Calculated properties

| crystal | symmetry | theory | energy above the ground-state hull [meV atom⁻¹] | energy of cohesion [eV/atom] | theoretical density [g/cm3] | formation energy E_f calculated with spin–orbit coupling (SOC) [eV/atom] | expt. |
|---|---|---|---|---|---|---|---|
| KBaNpS₄ | I4mm, No. 107 | r2SCAN+rVV10 | 112 | 4.69 | 4.31 | -1.785 | - |
| bismuth titanate | I4/mmm, No. 139 | r²SCAN | 58 | 5.25 | 8.18 | -2.127 | density 7.96 g/cm³ (tetragonal) |